DFT (r2SCAN) run on tetragonal strontium palladium platinum silicide (Sr2PdPt3Si4) (P-4m2, #115) finished: total DOS at the Fermi energy calculated with SOC = 0.42 per eV per atom
DFT (r2SCAN) run on orthorhombic intermetallic La2PtCu (Pmc21, #26) finished: total DOS at the Fermi energy calculated with SOC = 0.84 per eV per atom, cohesive energy including spin-orbit coupling = 4.90 eV atom⁻¹
DFT (r2SCAN) run on orthorhombic intermetallic V2Pd2Pt (Cmmm, #65) finished: total DOS at the Fermi energy calculated with SOC = 0.80 per eV per atom
DFT (r2SCAN) run on tetragonal intermetallic Hf2RhCu (P4/mmm, #123) finished: total DOS at the Fermi energy calculated with SOC = 0.72 per eV per atom, cohesive energy including spin-orbit coupling = 5.81 eV atom⁻¹
DFT (r2SCAN) run on orthorhombic intermetallic IrAl6 (Cmcm, #63) finished: total DOS at the Fermi energy calculated with SOC = 0.33 per eV per atom, cohesive energy including spin-orbit coupling = 4.35 eV atom⁻¹
DFT (r2SCAN) run on orthorhombic intermetallic Mg14SnBi (Amm2, #38) finished: total DOS at the Fermi energy calculated with SOC = 0.38 per eV per atom
DFT (r2SCAN) run on monoclinic intermetallic Ba5RhAu2 (C2/c, #15) finished: total DOS at the Fermi energy calculated with SOC = 0.69 per eV per atom
DFT (r2SCAN) run on monoclinic strontium rhodium protactinium oxide (Sr3Rh2PaO9) (C2/m, #12) finished: total DOS at the Fermi energy calculated with SOC = 0.23 per eV per atom
DFT (r2SCAN) run on Ti8ZnSb2 (C2/m) finished: total DOS at the Fermi energy calculated with SOC = 0.66 per eV per atom
DFT (r2SCAN) run on tetragonal scandium tin antimonide (Sc5Sn2Sb) (I4/mcm, #140) finished: total DOS at the Fermi energy calculated with SOC = 0.80 per eV per atom
DFT (r2SCAN) run on cubic intermetallic Y6Pt13Al4 (Im-3m, #229) finished: total DOS at the Fermi energy calculated with SOC = 0.27 per eV per atom, cohesive energy including spin-orbit coupling = 5.85 eV atom⁻¹
DFT (r2SCAN) run on tetragonal intermetallic Pt12AgSn3 (P4/mmm, #123) finished: total DOS at the Fermi energy calculated with SOC = 0.58 per eV per atom